formula; symmetry; system; theory; result
Zr3RhNi2; P4/mmm; -; r2SCAN; lowest optical phonon at the zone centre (negative if imaginary) 55.35 cm⁻¹
SrCaMgGa; F-43m; -; SevenNet-0 (machine-learned potential); bulk modulus 27 GPa
Ag2Cu3; C2/m; -; r2SCAN; volume 14 Å³/atom
Mo2SSeTe2; R3m; -1.2% (0001) biaxial strain; r2SCAN+rVV10; "lattice constant a 3.349 Å; lattice constant c 40.33 Å; density 7.096 g/cm³; mean distance to the nearest neighbour 2.552 Å; shortest distance from Se to its first shell of neighbours 2.525 Å; longest distance from Se to its first shell of neighbours 2.525 Å"